{"compound": "ZrAu4Al3", "space_group": "R-3m", "method": "r²SCAN", "density of states at the Fermi level [per eV per atom]": 0.31}
{"compound": "orthorhombic Sr2SnSeS3", "space_group": "Ama2, No. 40", "method": "r²SCAN+rVV10", "hole effective mass along a [mₑ]": 0.86, "effective hole mass parallel to b [mₑ]": 3.4, "effective hole mass along the crystallographic c axis [mₑ]": 3.5}
{"compound": "hexagonal BaPd3Pt2", "space_group": "P6/mmm, No. 191", "method": "r²SCAN", "E_f [eV/atom]": -0.41}
{"compound": "hexagonal Zr4InAsN2", "space_group": "P-6m2, No. 187", "method": "r²SCAN", "B_0 [GPa]": 153}